DFT results

## Sr2AgGaF8 (C2/m)
r²SCAN + spin-orbit coupling results
r2SCAN gap with the coupling: 3.33 eV

## yttrium disulfide (C2/m)
r2SCAN results
elastic constant (C44): 37.2 GPa
elastic constant (C55): 48.3 GPa
elastic constant (C66): 30.6 GPa
elastic constant (C15): -14.8 GPa
elastic constant (C25): 0.9 GPa
elastic constant (C35): -0.9 GPa

## Ca3Al2Ge3O12 (C2)
r²SCAN, averaged at 300 K, over all directions results
mean hole mass: 6.53 mₑ

## MgHfMn2 (Cm)
r2SCAN results
volume: 17.8 Å³ per atom

## Mg4HfIn5 (P4/mmm)
r2SCAN results
resistivity times mean free path along worst axis: 17.8 ×10⁻¹⁶ Ω m²

## RbIrS2 (R-3m), lattice fixed to that of KIrS2
WC results
calculated smallest direct gap: 1.325 eV

## SnP2N4 (Cmm2), (010) surface, ending in half a plane of SnN2 over 2 P
r2SCAN results
outer atoms move out from slab middle (Sn): 0.08 Å

## BaCu2Sb3 (I4/mmm)
r²SCAN+rVV10 results
plasma frequency: 5.32 eV
rms Fermi velocity: 10.6 ×10⁵ m/s
resistivity times mean free path: 19.7 ×10⁻¹⁶ Ω m²
lowest plasma frequency: 1.05 eV
highest plasma frequency: 6.48 eV
resistivity times mean free path along best axis: 13.4 ×10⁻¹⁶ Ω m²

## sphalerite-type cadmium(II) telluride, Ga-for-Cd substitution
HSE06 results
remark: shallow levels aren't counted
only stable charge: 1 e

## ordered Mg0.25Zn0.75S (P-43m), Zn-on-S antisite defect
r²SCAN with HSE06 band edges results
remark: further charges may be stable
emission width at 300 K (hole capture at charge +1): 0.46 eV

## 2H-molybdenum(IV) selenide
HSE06 results
calculated least direct gap: 1.82 eV
experiment: smallest direct gap = 1.6 eV (2H)

## K2BaMo2O8 (R-3m), conduction electrons
r²SCAN + spin-orbit coupling results
highest power factor over relaxation time (300 K): 12 ×10¹⁰ W/(m K² s)
highest power factor over relaxation time (600 K): 14 ×10¹⁰ W/(m K² s)
highest power factor over relaxation time (900 K): 14 ×10¹⁰ W/(m K² s)

## MnP-type PdSn
PBEsol+DMFT results
largest lasting moment of a d shell in the paramagnet: 0.000 μB
largest instantaneous moment of a d shell: 0.708 μB
mass enhancement of the quasiparticles: 1.010

## phosphoryl nitride (P2_12_12_1), (011) surface plane
r2SCAN results
remark: may be polar
surface energy: 1.49 J/m²

## YNiIr2B2 (Cmmm)
r2SCAN results
bulk modulus: 238 GPa

## CrAg8 (I4/mmm)
PBEsol+SOC results
calculated band gap: 0.00 eV

## trilithium borate (P2_1/c), Ge-for-B substitution, Δμ at the growth limit of lowest defect ΔHf
r²SCAN with HSE06 band edges results
remark: further charges may be stable
formation energy with Fermi level at valence band top (charge 0): 2.78 eV
formation energy with Fermi level at valence band top (charge -1): 6.80 eV

## MgCd2ZnSe4 (Pm), at 2 GPa
evGW@r²SCAN results
calculated band gap: 2.66 eV

## Sc3Se2S2 (C2/m)
r2SCAN results
calculated band gap: 0.00 eV

## YInTeO6 (P-31c), holes
r²SCAN + spin-orbit coupling results
remark: The holes are so heavy that they may hop rather than move in bands, which the calculation assumes
Seebeck coefficient at 900 K (doping 1e+18 per cm³): 908 μV/K
Seebeck coefficient at 900 K (doping 1e+19 per cm³): 710 μV/K
Seebeck coefficient at 900 K (doping 1e+20 per cm³): 511 μV/K
Seebeck coefficient at 900 K (doping 1e+21 per cm³): 313 μV/K

## GeSiON2 (P21)
r2SCAN results
largest longitudinal e: 0.34 C/m²
largest longitudinal d: 2.0 pC/N
largest shear d: 4.6 pC/N
size of hydrostatic d: 0.4 pC/N
largest longitudinal g: 35.4 mV m/N
largest thickness coupling k2: 0.6 %

## Mg2Ge3 (C2/m)
HSE06 results
energy of formation: 0.08 eV per atom

## ordered K0.5Li0.5CuBr2 (I222), (001) surface plane, 8.3 Å thick film
GW (G₀W₀@r²SCAN) results
calculated band gap: 5.04 eV

## MnCu4Zn3 (R-3m)
r2SCAN results
mean Bader charge (Mn): 0.64 e
mean Bader charge (Cu): -0.27 e
mean Bader charge (Zn): 0.14 e